First-principles data

trigonal silicon nitride (10-10) on cubic lead titanate (110) was studied in r2SCAN+rVV10 with HSE06 band edges, where its valence offset (film less substrate) equals 0.690 eV and its conduction offset (film less substrate) equals 4.13 eV.

R-3m Ge4As2Te7(0001) on Pnma YScO3(110) was studied in r2SCAN+rVV10 with HSE06 band edges, where its valence offset (film less substrate) equals 1.91 eV.

cubic magnesium selenide (100) on cubic silicon (100), fit 2 was studied in r2SCAN+rVV10 with HSE06 band edges, where its valence offset (film less substrate) equals -1.82 eV and its conduction offset (film less substrate) equals -0.398 eV.

Within r2SCAN+rVV10 with HSE06 band edges, cubic calcium sulfide (100) on stannite silver zinc tin sulfide (001) is found to have a valence offset (film less substrate) of -0.30 eV and a conduction offset (film less substrate) of 1.77 eV.

rhombohedral sodium yttrium sulfide (10-14) on orthorhombic lead zirconate (100) was studied in r2SCAN+rVV10 with HSE06 band edges, where its valence offset (film less substrate) equals -0.30 eV and its conduction offset (film less substrate) equals -0.65 eV.

I41/amd ScPO4(100) on Pbcn MgTe2O5(110) was studied in r2SCAN+rVV10 with HSE06 band edges, where its valence offset (film less substrate) equals -2.10 eV and its conduction offset (film less substrate) equals 1.34 eV.

Within r2SCAN+rVV10 with HSE06 band edges, loellingite iron diarsenide (101) on tetragonal manganese dioxide (110) is found to have a valence offset (film less substrate) of 0.85 eV and a conduction offset (film less substrate) of 0.40 eV.

zircon-type zirconium silicate (100) on zircon-type hafnium silicate (100) was studied in r2SCAN+rVV10 with HSE06 band edges, where its valence offset (film less substrate) equals -0.126 eV and its conduction offset (film less substrate) equals -0.926 eV.

hexagonal tungsten diselenide (0001) on cubic carbon (111) was studied in r2SCAN+rVV10 with HSE06 band edges, where its valence offset (film less substrate) equals 1.39 eV and its conduction offset (film less substrate) equals -2.50 eV.

Within r2SCAN+rVV10 with HSE06 band edges, hexagonal tungsten diselenide (0001) on tetragonal AlGaAs2 (112) [zincblende (110)] is found to have a valence offset (film less substrate) of 0.419 eV and a conduction offset (film less substrate) of 0.0848 eV.

Within r2SCAN+rVV10 with HSE06 band edges, rock-salt lithium iodide (100) on orthorhombic CsS (011) is found to have a valence offset (film less substrate) of -2.63 eV and a conduction offset (film less substrate) of -0.367 eV.

C2/m SrBi2O4(100) on I41/amd Mg2NF(001) was studied in r2SCAN+rVV10 with HSE06 band edges, where its valence offset (film less substrate) equals -1.16 eV and its conduction offset (film less substrate) equals -1.30 eV.

monoclinic germanium disulfide (001) on cubic germanium (111) was studied in r2SCAN+rVV10 with HSE06 band edges, where its valence offset (film less substrate) equals -2.07 eV and its conduction offset (film less substrate) equals 0.720 eV.

cubic strontium fluoride (111) on rhombohedral thallium bismuth sulfide (0001) was studied in r2SCAN+rVV10 with HSE06 band edges, where its valence offset (film less substrate) equals -5.32 eV and its conduction offset (film less substrate) equals 3.35 eV.

F-43m InSb(111)A on Pnma SnSe(100) was studied in r2SCAN+rVV10 with HSE06 band edges, where its valence offset (film less substrate) equals 0.496 eV.

monoclinic LSO (10-1) on cubic gallium antimonide (110) was studied in r2SCAN+rVV10 with HSE06 band edges, where its valence offset (film less substrate) equals -4.17 eV and its conduction offset (film less substrate) equals 1.73 eV.

Within r2SCAN+rVV10 with HSE06 band edges, orthorhombic Ca3AsN (110) on trigonal lanthanum oxide (0001) is found to have a valence offset (film less substrate) of 3.20 eV and a conduction offset (film less substrate) of -0.44 eV.

Within r2SCAN+rVV10 with HSE06 band edges, rhombohedral strontium nitride iodide (10-14) on tetragonal Cu2HgSiTe4 (110) is found to have a valence offset (film less substrate) of -0.543 eV and a conduction offset (film less substrate) of 1.56 eV.

Within r2SCAN+rVV10 with HSE06 band edges, trigonal erbium oxyselenide (01-11) on tetragonal Ga2AsP (100) [zincblende (110)] (remark: 4f levels left out) is found to have a valence offset (film less substrate) of -1.10 eV and a conduction offset (film less substrate) of 0.11 eV.

I23 Bi12GeO20(100) on R-3c TeO3(01-12) was studied in r2SCAN+rVV10 with HSE06 band edges, where its valence offset (film less substrate) equals 2.51 eV.

monoclinic lanthanum disilicate (011) on tetragonal barium titanate (110) was studied in r2SCAN+rVV10 with HSE06 band edges, where its valence offset (film less substrate) equals -0.82 eV and its conduction offset (film less substrate) equals 2.85 eV.

orthorhombic dicalcium silicate (100) on rhombohedral RbTbSe2 (10-11) was studied in r2SCAN+rVV10 with HSE06 band edges (remark: 4f levels left out), where its valence offset (film less substrate) equals -0.96 eV and its conduction offset (film less substrate) equals 2.44 eV.

Within r2SCAN+rVV10 with HSE06 band edges, indium monoselenide (0001) (P-6m2) on tetragonal barium hydride iodide (001) is found to have a valence offset (film less substrate) of 0.608 eV and a conduction offset (film less substrate) of -1.78 eV.

Within r2SCAN+rVV10 with HSE06 band edges, R-3m BaTiF6(11-20) on R-3m Bi2Se3(0001) is found to have a valence offset (film less substrate) of -4.68 eV.

Fd-3m Gd2Ti2O7(110) on Fd-3m Lu2Ti2O7(110) was studied in r2SCAN+rVV10 with HSE06 band edges (remark: 4f levels left out), where its valence offset (film less substrate) equals -0.14 eV and its conduction offset (film less substrate) equals 0.08 eV.

hexagonal praseodymium bromide (11-20) on tetragonal boron arsenate (100) was studied in r2SCAN+rVV10 with HSE06 band edges (remark: 4f levels left out), where its valence offset (film less substrate) equals 3.71 eV and its conduction offset (film less substrate) equals 1.27 eV.

rhombohedral barium hexafluorotitanate (10-10) on tetragonal zirconia (001) was studied in r2SCAN+rVV10 with HSE06 band edges, where its valence offset (film less substrate) equals -2.58 eV and its conduction offset (film less substrate) equals -1.63 eV.

Within r2SCAN+rVV10 with HSE06 band edges, cubic lithium sulfide (111) on orthorhombic aluminum titanate (010) is found to have a valence offset (film less substrate) of 3.58 eV and a conduction offset (film less substrate) of 3.18 eV.

Within r2SCAN+rVV10 with HSE06 band edges, cubic rubidium hexachlorotellurate (110) on hexagonal cadmium sulfide (11-20) is found to have a valence offset (film less substrate) of -1.27 eV and a conduction offset (film less substrate) of -0.385 eV.

F-43m SiC(110) on I4/mmm CaO2(001) was studied in r2SCAN+rVV10 with HSE06 band edges, where its valence offset (film less substrate) equals 0.64 eV and its conduction offset (film less substrate) equals -2.24 eV.

I-42d AgInS2(110) on I-42d AgAlSe2(110), fit 2 was studied in r2SCAN+rVV10 with HSE06 band edges (remark: not checked against measurements), where its valence offset (film less substrate) equals -0.05 eV and its conduction offset (film less substrate) equals -0.91 eV.

Pm-3m PbTiO3(100) on Fm-3m GeTe(100) was studied in r2SCAN+rVV10 with HSE06 band edges, where its valence offset (film less substrate) equals -2.07 eV and its conduction offset (film less substrate) equals 0.36 eV.